Formula	Symmetry	Functional	Result
Cu1 Sc2 Se4	Fd-3m	r2SCAN	partial DOS of Cu 3d states at EF per eV and Cu atom 0.61; partial DOS of Sc 3d states at EF per eV and Sc atom 0.11; partial DOS of Se 4p states at EF per eV and Se atom 0.44
Bi3 La8 Sb1 Te4	R-3m	r2SCAN+rVV10	partial DOS of La 5d states at EF per eV and La atom 0.67; partial DOS of La 4f states at EF per eV and La atom 0.13; partial DOS of Bi 6s states at EF per eV and Bi atom 0.002; partial DOS of Bi 6p states at EF per eV and Bi atom 0.094; partial DOS of Sb 5s states at EF per eV and Sb atom 0.003; partial DOS of Sb 5p states at EF per eV and Sb atom 0.076
Mg3Hg	R32	r2SCAN	partial DOS of Hg 5d states at EF per eV and Hg atom 0.015
O6 Pd1 Sb1 Sr1	P312	r2SCAN	partial DOS of Sr 4d states at EF per eV and Sr atom 0.047; partial DOS of Pd 4d states at EF per eV and Pd atom 1.23; partial DOS of Sb 5s states at EF per eV and Sb atom 0.007; partial DOS of Sb 5p states at EF per eV and Sb atom 0.031; partial DOS of O 2p states at EF per eV and O atom 0.64
NiPd3Sn2	Ibam	r2SCAN	partial DOS of Ni 3d states at EF per eV and Ni atom 0.20; partial DOS of Pd 4d states at EF per eV and Pd atom 0.12; partial DOS of Sn 5s states at EF per eV and Sn atom 0.065; partial DOS of Sn 5p states at EF per eV and Sn atom 0.22
Mo4 Nb1 V1	P4/mmm	r2SCAN	partial DOS of Nb 4d states at EF per eV and Nb atom 0.38; partial DOS of V 3d states at EF per eV and V atom 0.56; partial DOS of Mo 4d states at EF per eV and Mo atom 0.33
LaCoSn5	P4/mmm	r2SCAN	partial DOS of La 5d states at EF per eV and La atom 0.33; partial DOS of La 4f states at EF per eV and La atom 0.13; partial DOS of Co 3d states at EF per eV and Co atom 0.64; partial DOS of Sn 5s states at EF per eV and Sn atom 0.069; partial DOS of Sn 5p states at EF per eV and Sn atom 0.26
Ag1 Rh1 Sc3	Cmcm	r2SCAN	partial DOS of Sc 3d states at EF per eV and Sc atom 0.63; partial DOS of Rh 4d states at EF per eV and Rh atom 0.25; partial DOS of Ag 4d states at EF per eV and Ag atom 0.080
Mg1 P2 Rh5 Sc1	P4/mmm	r2SCAN	partial DOS of Sc 3d states at EF per eV and Sc atom 0.25; partial DOS of Rh 4d states at EF per eV and Rh atom 0.86; partial DOS of P 3p states at EF per eV and P atom 0.23
Co1 Sn1 Y1	Pnma	r2SCAN	partial DOS of Y 4d states at EF per eV and Y atom 0.58; partial DOS of Co 3d states at EF per eV and Co atom 0.71; partial DOS of Sn 5s states at EF per eV and Sn atom 0.010; partial DOS of Sn 5p states at EF per eV and Sn atom 0.18
Ba3 In8 Sn3	Immm	r2SCAN	partial DOS of Ba 5d states at EF per eV and Ba atom 0.33; partial DOS of In 5s states at EF per eV and In atom 0.056; partial DOS of In 5p states at EF per eV and In atom 0.27; partial DOS of Sn 5s states at EF per eV and Sn atom 0.076; partial DOS of Sn 5p states at EF per eV and Sn atom 0.35
CuAu6In	Amm2	r2SCAN	partial DOS of Cu 3d states at EF per eV and Cu atom 0.098; partial DOS of Au 5d states at EF per eV and Au atom 0.089; partial DOS of In 5s states at EF per eV and In atom 0.12; partial DOS of In 5p states at EF per eV and In atom 0.43
Sr3In9Ga2	Immm	r2SCAN	partial DOS of Sr 4d states at EF per eV and Sr atom 0.30; partial DOS of In 5s states at EF per eV and In atom 0.073; partial DOS of In 5p states at EF per eV and In atom 0.24; partial DOS of Ga 4s states at EF per eV and Ga atom 0.10; partial DOS of Ga 4p states at EF per eV and Ga atom 0.24
Al3 Pd1 Sn2 Y3	P-62m	r2SCAN	partial DOS of Y 4d states at EF per eV and Y atom 0.63; partial DOS of Pd 4d states at EF per eV and Pd atom 0.34; partial DOS of Al 3p states at EF per eV and Al atom 0.26; partial DOS of Sn 5s states at EF per eV and Sn atom 0.035; partial DOS of Sn 5p states at EF per eV and Sn atom 0.20
Ba2Ca3Ag4	P21/c	r2SCAN	partial DOS of Ba 5d states at EF per eV and Ba atom 0.85; partial DOS of Ca 3d states at EF per eV and Ca atom 0.40; partial DOS of Ag 4d states at EF per eV and Ag atom 0.024
Pd1 Rb2 S4 V1	Fddd	r2SCAN+rVV10	partial DOS of Pd 4d states at EF per eV and Pd atom 0.99; partial DOS of V 3d states at EF per eV and V atom 0.27; partial DOS of S 3p states at EF per eV and S atom 0.46